{"formula": "CaPbSn2Cl8", "sg": "No. 2", "xc": "r2SCAN+rVV10", "mean Bader basin volume V_Bader of Ca [Å3]": 13.6, "mean Bader basin volume V_Bader of Pb [Å3]": 25.0, "mean Bader basin volume V_Bader of Sn [Å3]": 24.1, "mean Bader basin volume V_Bader of Cl [Å3]": 32.8}
{"formula": "wurtzite-stannite Cu2HgSiSe4", "case": "(010)-oriented surface, outermost layer 2 Se, subsurface 2 Cu", "xc": "DFT-r2SCAN", "mean in-plane tensile surface stress [N/m]": 0.2}
{"formula": "amorphous Zr80Mg12Sr8 oxynitride with 6% N", "xc": "r2SCAN+rVV10", "remark": "a learned potential made the glass; this method failed its lab check; its conductivities tend to be low", "harmonic Allen-Feldman heat conductivity at 300 K [W/mK]": 0.993, "thermal diffusivity (300 K) [mm²/s]": 0.398}
{"formula": "Ca3ThPu2N6", "sg": "No. 12", "xc": "r2SCAN shifted to the HSE06 gap", "calculated absorption edge offset above E_g [eV]": 0.00, "lowest photon energy with direct absorption coefficient α_dir ≥ 10 μm⁻¹ [eV]": 1.40, "589 nm absorption coefficient due to k-conserving transitions [per μm]": 13, "maximum theoretical PV efficiency for a 0.5-micrometer-thick absorber (direct absorption only) [%]": 33.5}
{"formula": "CuZn11Mo12O48", "sg": "No. 1", "xc": "DFT-r2SCAN", "convex hull distance ΔE_hull [meV/atom]": 2, "atomisation energy per atom [eV per atom]": 5.06, "density [g cm⁻³]": 4.34}
{"formula": "Ta4WRu3", "sg": "No. 139", "case": "V_Ru^{×} center (14-fold site), simulation box of 32 atoms", "xc": "DFT-r2SCAN", "DOS within ~0.4 eV of E_F [states/eV per atom]": 0.692}
{"formula": "CaAl2Si2O8", "sg": "No. 2", "xc": "DFT-r2SCAN", "second-order elastic constant C45 [GPa]": 3.7, "second-order elastic constant C46 [GPa]": 0.8, "second-order elastic constant C56 [GPa]": 2.1}
{"formula": "RaZnH4", "sg": "No. 62", "xc": "DFT-r2SCAN", "hole effective mass along b [m0]": 1.2, "c-axis hole effective mass [m0]": 2.0, "a-axis hole mass m_h,a [m0]": 2.7}
{"formula": "film of β-W(100) on TiRe(100)", "xc": "r2SCAN+rVV10", "work of separation per unit area [J/m2]": 6.42, "shortest interatomic distance across the interface [Å]": 2.55, "work function difference (W minus TiRe) [eV]": 0.529}
{"formula": "Hf5Ru4Ag", "sg": "No. 123", "xc": "DFT-r2SCAN", "reflectance at 450 nm [%]": 43, "reflectance at 550 nm [%]": 49, "reflectance at 633 nm [%]": 51, "reflectance at 650 nm [%]": 51}
{"formula": "LuV2O6", "sg": "No. 2", "case": "(001)-oriented surface, outermost layer O, subsurface O and V, from the bulk band edges", "xc": "r2SCAN+U", "conduction band minimum below the vacuum level [eV]": 5.01}
{"formula": "Y2Rh4GaGe3", "sg": "No. 115", "xc": "DFT-r2SCAN", "d_NN(Rh–Ge) [Å]": 2.39, "d_NN(Rh–Ga) [Å]": 2.48, "d_NN(Y–Rh) [Å]": 3.16}
{"formula": "BaV2O6", "sg": "No. 21", "case": "(001)-oriented surface", "xc": "DFT-r2SCAN", "VBM depth below vacuum [eV]": 5.56}
{"formula": "film of SrS(100) on ZnTe(100)", "xc": "r2SCAN+rVV10", "work of separation per unit area [J/m2]": 0.690, "shortest interatomic distance across the interface [Å]": 2.36, "interface dipole [eV]": -1.72}
{"formula": "MgBe3O4", "sg": "No. 121", "xc": "DFT-r2SCAN", "ε_elec from r2SCAN": 2.94}
{"formula": "ScPt2Au", "sg": "No. 139", "xc": "DFT-r2SCAN", "unscreened plasma frequency [eV]": 4.86, "root-mean-square Fermi velocity [×10⁵ m/s]": 6.66, "bulk resistivity × electron mean free path [×10⁻¹⁶ Ω m²]": 14.5, "lowest free-carrier plasma energy [eV]": 4.43, "ħω_p (max) [eV]": 5.62, "ρλ along the most favorable axis [×10⁻¹⁶ Ω m²]": 11.3}
{"formula": "film of TaIrTe4(001) on MoSi2(001)", "xc": "r2SCAN+rVV10", "work of separation per unit area [J/m2]": 0.703, "shortest interatomic distance across the interface [Å]": 2.66, "work function difference (TaIrTe4 minus MoSi2) [eV]": -0.108}
{"formula": "Ti5CuBi3", "sg": "No. 193", "case": "(11-20)-oriented surface", "xc": "DFT-r2SCAN", "work function Φ [eV]": 4.00}
{"formula": "I-4 Zr3Te(100) on Fm-3m MgO(100)", "xc": "r2SCAN+rVV10 with HSE06 band edges", "remark": "this method failed a lab check: a barrier's change between two metals on one substrate", "hole Schottky barrier [eV]": 4.93}
{"formula": "K2Cu2ThSe4", "sg": "No. 12", "xc": "DFT-HSE06", "calculated band-gap energy [eV]": 1.55}
{"formula": "AgAlTe2", "sg": "I-42d", "case": "Sb on Te's site", "xc": "r2SCAN+rVV10 with HSE06 band edges", "zero-phonon line for electron capture in charge state 0 [eV]": 1.38, "relaxation energy for electron capture in charge state 0 [eV]": 0.13, "photoluminescence peak energy for radiative recombination of a conduction-band electron with the defect in charge state 0 [eV]": 1.25, "photoluminescence linewidth at 300 K for recombination of a conduction-band electron with the defect in charge state 0 [eV]": 0.19}
{"formula": "Rb2KHgF5", "sg": "No. 71", "xc": "DFT-HSE06", "calculated band-gap energy [eV]": 4.09}
{"formula": "Cu2NiO4", "sg": "No. 15", "case": "at a temperature of 300 K", "xc": "r2SCAN+U", "lattice contribution to the thermal conductivity along a within one grain of size 100 nm [W/mK]": 5.0, "κ_L ∥ b (within one 100 nm grain) [W/mK]": 5.3, "c-axis κ_ph within one 100 nm crystallite [W/mK]": 5.0}
{"formula": "SrMg4Si2", "sg": "P42/mnm", "xc": "DFT-r2SCAN", "per-atom electron population of the occupied Si(3p) states": 4.3, "mean energy of the filled silicon 3p states measured from the Fermi level [eV]": -2.36}
{"formula": "Sr5BiNi2O10", "sg": "No. 139", "xc": "r2SCAN+U", "shear modulus [GPa]": 60.4, "Young's modulus [GPa]": 153, "transverse contraction ratio": 0.27, "density [g cm⁻³]": 6.16, "modulus of hydrostatic compression [GPa]": 106, "A^U": 0.59}
{"formula": "Rb3KMn2Cl8", "sg": "No. 164", "xc": "r2SCAN+U+rVV10", "average spin moment m_s per Mn site including the moments it induces [μ_B]": 5}
{"formula": "Sr2F5", "sg": "No. 72", "xc": "DFT-r2SCAN", "bulk modulus [GPa]": 75}
{"formula": "V32N3", "sg": "No. 10", "xc": "DFT-r2SCAN", "volume [A^3/atom]": 12.6}
{"formula": "Lu2Ni21B6", "sg": "No. 225", "xc": "DFT-r2SCAN", "second-order elastic constant C11 [GPa]": 333, "second-order elastic constant C12 [GPa]": 170, "second-order elastic constant C44 [GPa]": 92.5}
{"formula": "C20H14F4O4", "sg": "No. 2", "case": "external pressure of 0.5 GPa", "xc": "r2SCAN+D3(BJ)", "a-axis lattice constant [Å]": 3.881, "unit-cell edge length c [Å]": 10.44, "density [g cm⁻³]": 1.647, "average nearest-neighbor distance [Å]": 1.174, "minimum distance from C to its nearest neighbors [Å]": 1.078, "longest C–X distance (X = first-shell neighbor) [Å]": 1.494}
{"formula": "EuMnPO", "sg": "No. 26", "xc": "DFT-r2SCAN", "volume [A^3/atom]": 20.1}
{"formula": "CdAsP", "sg": "I212121", "xc": "DFT-PBEsol", "volume [A^3/atom]": 23.0}